LaHfAs2 [R-3m] by DFT (r2SCAN) => resistivity times mean free path along worst axis 18.1 ×10⁻¹⁶ Ω m²
LaCo$_{2}$As$_{2}$ [I4/mmm] by DFT (r2SCAN) => plasma frequency 3.99 eV, rms Fermi velocity 4.60 ×10⁵ m/s, resistivity times mean free path 15.0 ×10⁻¹⁶ Ω m², lowest plasma frequency 3.70 eV, highest plasma frequency 4.52 eV, resistivity times mean free path along best axis 11.7 ×10⁻¹⁶ Ω m²